crystal & symmetry & case & method & result & experiment \\
\hline
ThPt2 & I4/mmm & - & r2SCAN+rVV10 & volume per atom 20.8 Å3/atom & - \\
AlB2-type TiB$_2$ & P6/mmm & ε$_{biax}$ = +2% in the (0001) plane & r²SCAN & computed band gap 0.00 eV & unstrained TiB2 (P6/mmm): band gap 0 eV (a metal, no gap) \\